Simulation summary

## C₂H₇N₃O₂ (space group P1̄), (010) in-plane biaxial strain of +2.4%
HSE06+D3 results
longest C–neighbour distance in the first coordination sphere: 1.096 Å
lattice strain Δd/d_0 of the (010) planes: -1.927 %